SrSi6 (Cmcm) / r2SCAN / phonon entropy S_ph(50 K) 12.6 J/(mol K) / phonon entropy S_ph(100 K) 47.6 J/(mol K) / phonon entropy S_ph(200 K) 119.7 J/(mol K) / phonon entropy S_ph(298 K) 175.7 J/(mol K) / phonon entropy S_ph(600 K) 289.1 J/(mol K) / phonon entropy S_ph(1000 K) 375.9 J/(mol K)
tetragonal cadmium diphosphide (CdP2) / r2SCAN / phonon entropy S_ph(50 K) 11.7 J/(mol K) / phonon entropy S_ph(100 K) 30.9 J/(mol K) / phonon entropy S_ph(200 K) 63.9 J/(mol K) / phonon entropy S_ph(298 K) 88.5 J/(mol K) / phonon entropy S_ph(600 K) 137.1 J/(mol K) / phonon entropy S_ph(1000 K) 174.6 J/(mol K)
Ga8BiAs7 (F-43m) / r2SCAN / phonon entropy S_ph(50 K) 66 J/(mol K) / phonon entropy S_ph(100 K) 189 J/(mol K) / phonon entropy S_ph(200 K) 398 J/(mol K) / phonon entropy S_ph(298 K) 542 J/(mol K) / phonon entropy S_ph(600 K) 811 J/(mol K) / phonon entropy S_ph(1000 K) 1013 J/(mol K)
La2MnAgAs2O2 (P-4m2) / r2SCAN / phonon entropy S_ph(50 K) 36.0 J/(mol K) / phonon entropy S_ph(100 K) 99.2 J/(mol K) / phonon entropy S_ph(200 K) 200.0 J/(mol K) / phonon entropy S_ph(298 K) 270.4 J/(mol K) / phonon entropy S_ph(600 K) 403.2 J/(mol K) / phonon entropy S_ph(1000 K) 504.0 J/(mol K)
β-zirconium chloronitride (ZrNCl) / r2SCAN+rVV10 / phonon entropy S_ph(50 K) 3.3 J/(mol K) / phonon entropy S_ph(100 K) 15.3 J/(mol K) / phonon entropy S_ph(200 K) 42.3 J/(mol K) / phonon entropy S_ph(298 K) 64.2 J/(mol K) / phonon entropy S_ph(600 K) 110.1 J/(mol K) / phonon entropy S_ph(1000 K) 146.7 J/(mol K)
CsYZnSe3 (Cmcm) / r2SCAN+rVV10 / phonon entropy S_ph(50 K) 40.2 J/(mol K) / phonon entropy S_ph(100 K) 102.6 J/(mol K) / phonon entropy S_ph(200 K) 190.8 J/(mol K) / phonon entropy S_ph(298 K) 247.2 J/(mol K) / phonon entropy S_ph(600 K) 349.8 J/(mol K) / phonon entropy S_ph(1000 K) 426.0 J/(mol K)
EuSn (Cmcm) / r2SCAN / phonon entropy S_ph(50 K) 18.8 J/(mol K) / phonon entropy S_ph(100 K) 44.6 J/(mol K) / phonon entropy S_ph(200 K) 76.6 J/(mol K) / phonon entropy S_ph(298 K) 96.0 J/(mol K) / phonon entropy S_ph(600 K) 130.6 J/(mol K) / phonon entropy S_ph(1000 K) 156.0 J/(mol K)
CaMnP2O7 (P-1) / r2SCAN+U / phonon entropy S_ph(50 K) 11 J/(mol K) / phonon entropy S_ph(100 K) 46 J/(mol K) / phonon entropy S_ph(200 K) 122 J/(mol K) / phonon entropy S_ph(298 K) 187 J/(mol K) / phonon entropy S_ph(600 K) 336 J/(mol K) / phonon entropy S_ph(1000 K) 463 J/(mol K)
ScFe6Sn6 (P6/mmm) / r2SCAN / phonon entropy S_ph(50 K) 39 J/(mol K) / phonon entropy S_ph(100 K) 143 J/(mol K) / phonon entropy S_ph(200 K) 321 J/(mol K) / phonon entropy S_ph(298 K) 439 J/(mol K) / phonon entropy S_ph(600 K) 660 J/(mol K) / phonon entropy S_ph(1000 K) 824 J/(mol K)
Sr3Se2S (P-3m1) / r2SCAN+rVV10 / phonon entropy S_ph(50 K) 25.8 J/(mol K) / phonon entropy S_ph(100 K) 84.0 J/(mol K) / phonon entropy S_ph(200 K) 171.0 J/(mol K) / phonon entropy S_ph(298 K) 227.4 J/(mol K) / phonon entropy S_ph(600 K) 330.0 J/(mol K) / phonon entropy S_ph(1000 K) 406.2 J/(mol K)
ZnInMoF6 (P312) / r2SCAN+U / phonon entropy S_ph(50 K) 43.2 J/(mol K) / phonon entropy S_ph(100 K) 102.6 J/(mol K) / phonon entropy S_ph(200 K) 202.5 J/(mol K) / phonon entropy S_ph(298 K) 276.3 J/(mol K) / phonon entropy S_ph(600 K) 422.1 J/(mol K) / phonon entropy S_ph(1000 K) 534.6 J/(mol K)
RhSF (P3m1) / r2SCAN+rVV10 / phonon entropy S_ph(50 K) 4.8 J/(mol K) / phonon entropy S_ph(100 K) 17.1 J/(mol K) / phonon entropy S_ph(200 K) 45.6 J/(mol K) / phonon entropy S_ph(298 K) 69.3 J/(mol K) / phonon entropy S_ph(600 K) 117.3 J/(mol K) / phonon entropy S_ph(1000 K) 154.5 J/(mol K)